| formula | space group | method | Mg–Mg nearest-neighbor distance [Å] | shortest Sc–Hf bond length [Å] | Sc–Sc nearest-neighbor distance [Å] |
|---|---|---|---|---|---|
| Sc4Mg2Hf | Cmmm | DFT-r2SCAN | 3.10 | 3.18 | 3.21 |